Computed values

compound	symmetry	functional	result
monoclinic ReO2F3 (rhenium dioxide trifluoride)	P21/c	r²SCAN+rVV10	highest phonon frequency 1080 cm-1; highest longitudinal phonon frequency at gamma 1080 cm-1; mean phonon frequency 376 cm-1; Debye temperature of the mean phonon frequency 721 K; widest phonon gap 283 cm-1; zero point energy 69.9 meV/atom
rhombohedral B6Ba2O12Sr	R-3c	DFT (r2SCAN)	highest phonon frequency 1539 cm-1; mean phonon frequency 567 cm-1; Debye temperature of the mean phonon frequency 1088 K; widest phonon gap 187 cm-1; zero point energy 105.5 meV/atom; isochoric specific heat at 298 K 0.511 J/(g K)
LaMg2VN4	Pmn21	DFT (r2SCAN)	highest phonon frequency 849 cm-1; highest longitudinal phonon frequency at gamma 849 cm-1; mean phonon frequency 388 cm-1; Debye temperature of the mean phonon frequency 744 K; widest phonon gap 62 cm-1; zero point energy 72.1 meV/atom
BaPt(AsO4)2	C2/m	DFT (r2SCAN)	highest phonon frequency 919 cm-1; mean phonon frequency 393 cm-1; Debye temperature of the mean phonon frequency 753 K; widest phonon gap 113 cm-1; zero point energy 73.0 meV/atom; isochoric specific heat at 298 K 0.356 J/(g K)
Nb3B2	P4/mbm	DFT (r2SCAN)	highest phonon frequency 648 cm-1; mean phonon frequency 345 cm-1; Debye temperature of the mean phonon frequency 661 K; widest phonon gap 173 cm-1; zero point energy 64.1 meV/atom; isochoric specific heat at 298 K 0.325 J/(g K)
orthorhombic GaNbO4 (gallium niobate)	Pnc2	DFT (r2SCAN)	highest phonon frequency 854 cm-1; mean phonon frequency 386 cm-1; Debye temperature of the mean phonon frequency 740 K; widest phonon gap 0 cm-1; zero point energy 71.8 meV/atom; isochoric specific heat at 298 K 0.489 J/(g K)
trigonal Ba3HfO9Sn2	P-3m1	DFT (r2SCAN)	highest phonon frequency 783 cm-1; mean phonon frequency 293 cm-1; Debye temperature of the mean phonon frequency 562 K; widest phonon gap 92 cm-1; zero point energy 54.5 meV/atom; isochoric specific heat at 298 K 0.317 J/(g K)
rhombohedral Hf(SeO3)2 (hafnium selenite)	R3	r²SCAN+rVV10	highest phonon frequency 933 cm-1
monoclinic O3YZr	C2	DFT (r2SCAN)	highest phonon frequency 631 cm-1; highest longitudinal phonon frequency at gamma 631 cm-1; mean phonon frequency 324 cm-1; Debye temperature of the mean phonon frequency 622 K; widest phonon gap 0 cm-1; zero point energy 60.3 meV/atom
orthorhombic Al2Ge2Sr3	Immm	DFT (r2SCAN)	highest phonon frequency 388 cm-1; mean phonon frequency 150 cm-1; Debye temperature of the mean phonon frequency 288 K; widest phonon gap 62 cm-1; zero point energy 27.9 meV/atom; isochoric specific heat at 298 K 0.358 J/(g K)